DFT results

Task: estimate the SevenNet-l3i5 (machine-learned potential) result for Zr3TiO6Se2 [#6].
Answer: unit cell volume 187.0 Å³ and number of formula units Z 1

Task: estimate the HSE result for Au2Cu3 [#139].
Answer: unit cell volume (10 atoms) 142.4 Å³

Task: estimate the r²SCAN+rVV10 result for Mn3SiBi2 [#2].
Answer: unit cell volume 844.2 Å³, number of formula units Z 7 and volume per atom 20.10 Å³

Q: What does MACE-MPA-0 (machine-learned potential) give for Ca4ZnO5 [I4/m]?
A: The unit cell volume (Z = 2) is 266.0 Å³.

Q: What does DFT-LDA give for NbRuIrCo [Pmmm]?
A: The unit cell volume is 53.72 Å³, the number of formula units Z is 1 and the volume per atom is 13.43 Å³.

Q: What does PET-OMAD-S (machine-learned potential) give for BaCuZn3 [#107] (remark: doubtful: it relaxed to a cell whose proportions differ from the given one's by over 8%)?
A: The unit cell volume (Z = 2) is 203.8 Å³.

Task: estimate the r²SCAN+SOC result for Ba2Zn4Bi3P [#21].
Answer: unit cell volume 529.8 Å³ and number of atoms in the cell 20

Task: estimate the GGA-PBEsol result for LuFe2O4 [R-3m].
Answer: unit cell volume (hexagonal axes) 247.0 Å³ and number of atoms in the cell 21